{"formula": "orthorhombic VMoSiGe", "sg": "Pmm2", "xc": "PBEsol", "conventional cell volume (Z = 2) [Å³]": 114.2}
{"formula": "orthorhombic InAl3Sb4", "sg": "Pmm2", "xc": "LDA", "conventional cell volume [Å³]": 236.8, "number of formula units Z": 1}
{"formula": "tetragonal Hg2ZnN2", "sg": "I4/mmm", "xc": "PET-MAD-S 1.6 (machine-learned potential)", "conventional cell volume [Å³]": 152.2, "number of formula units Z": 2, "volume per atom [Å³]": 15.22}
{"formula": "orthorhombic KVBrCl5", "sg": "Imm2", "xc": "vdW-DF3-opt1", "conventional cell volume (16 atoms) [Å³]": 427.1}
{"formula": "monoclinic Y6Co3PdAu2C3", "sg": "C2/m", "xc": "PET-OMat-S (machine-learned potential)", "conventional cell volume [Å³]": 542.4, "number of atoms in the cell": 30, "volume per atom [Å³]": 18.08}
{"formula": "rhombohedral sodium indate (NaInO2)", "sg": "R-3m", "xc": "LDA", "conventional cell volume (hexagonal axes, 12 atoms) [Å³]": 143.5, "volume per atom [Å³]": 11.96}
{"formula": "orthorhombic SrAgGa3", "sg": "Fmm2", "xc": "HISS", "conventional cell volume (Z = 4) [Å³]": 429.8}
{"formula": "tetragonal Cs2AgFeF6", "sg": "P4/mmm", "xc": "r²SCAN+U", "conventional cell volume (10 atoms) [Å³]": 179.0}
{"formula": "cubic Cs3IO4", "sg": "I-43m", "xc": "r²SCAN", "conventional cell volume [Å³]": 424.5, "number of formula units Z": 2}
{"formula": "rhombohedral La2NiPtO6", "sg": "R-3", "xc": "r²SCAN+U", "conventional cell volume (hexagonal axes, Z = 3) [Å³]": 371.4}
{"formula": "monoclinic Ag2HgSnS2Se2", "sg": "C2", "xc": "PBEsol", "conventional cell volume (Z = 4) [Å³]": 818.5, "volume per atom [Å³]": 25.58}
{"formula": "orthorhombic Zn2HgS2Te", "sg": "Imm2", "xc": "MACE-MPA-0 (machine-learned potential)", "conventional cell volume (12 atoms) [Å³]": 298.3, "volume per atom [Å³]": 24.86}
{"formula": "tetragonal Hf4Mn", "sg": "I4/m", "xc": "PBEsol", "conventional cell volume (10 atoms) [Å³]": 189.9, "volume per atom [Å³]": 18.99}
{"formula": "β-platinum dioxide", "xc": "PBE", "conventional cell volume (Z = 2) [Å³]": 66.16, "volume per atom [Å³]": 11.03}
{"formula": "tetragonal HfVN2", "sg": "P4/mmm", "xc": "PBEsol", "conventional cell volume [Å³]": 41.05, "number of formula units Z": 1}
{"formula": "trigonal Al2Ge", "sg": "P-3m1", "xc": "HSE06+D3(BJ)", "conventional cell volume [Å³]": 55.13, "number of formula units Z": 1}
{"formula": "GeSi3O8", "sg": "P2/m", "xc": "optB86b-vdW", "conventional cell volume (12 atoms) [Å³]": 99.91}
{"formula": "hexagonal Cu6Ga2Al", "sg": "P-62m", "xc": "PBEsol", "conventional cell volume (9 atoms) [Å³]": 111.8}
{"formula": "rhombohedral strontium nitride (Sr3N2)", "sg": "R-3c", "xc": "r²SCANh", "conventional cell volume (hexagonal axes, 30 atoms) [Å³]": 676.1}
{"formula": "CuAu-ordered GaAlAs2", "xc": "PBEsol", "conventional cell volume [Å³]": 93.54, "number of formula units Z": 1}
{"formula": "hexagonal CrV4S8", "sg": "P63/mmc", "xc": "r²SCAN", "conventional cell volume (Z = 2) [Å³]": 425.9}
{"formula": "tetragonal KPt4Ga4", "sg": "I4/m", "xc": "r²SCAN+rVV10", "conventional cell volume [Å³]": 352.3, "number of formula units Z": 2}
{"formula": "Cu4In2SnSb", "sg": "Pm", "xc": "PBEsol", "conventional cell volume [Å³]": 140.7, "number of formula units Z": 1, "volume per atom [Å³]": 17.58}
{"formula": "MnNi2Bi", "sg": "P63/mmc", "xc": "r²SCAN+rVV10", "conventional cell volume (Z = 2) [Å³]": 121.4}
{"formula": "monoclinic La4Ti4SiGeO18", "sg": "Cm", "xc": "HSE06", "conventional cell volume [Å³]": 704.7, "number of formula units Z": 2}
{"formula": "monoclinic Pb8Zr5Ti3O24", "sg": "Pm", "xc": "HSE06", "conventional cell volume [Å³]": 557.2, "number of formula units Z": 1}
{"formula": "trigonal ScGaSb2", "sg": "P3m1", "xc": "PBEsol", "conventional cell volume [Å³]": 252.7, "number of formula units Z": 2}
{"formula": "hexagonal MnCo", "sg": "P-6m2", "xc": "LDA", "conventional cell volume (Z = 1) [Å³]": 19.56}
{"formula": "orthorhombic TiTaO4", "sg": "Cmmm", "xc": "SevenNet-0 (machine-learned potential)", "conventional cell volume (12 atoms) [Å³]": 137.5}
{"formula": "tetragonal K2Zn13Te14", "sg": "P-4m2", "xc": "r²SCAN+rVV10", "conventional cell volume [Å³]": 833.8, "number of formula units Z": 1}
{"formula": "tetragonal BaTa4O6", "sg": "P4/mmm", "xc": "r²SCAN", "conventional cell volume [Å³]": 143.1, "number of formula units Z": 1}
{"formula": "rhombohedral Mg3Hg4S5Se2", "sg": "R3m", "xc": "r²SCAN+rVV10", "conventional cell volume (hexagonal axes) [Å³]": 1060, "number of atoms in the cell": 42}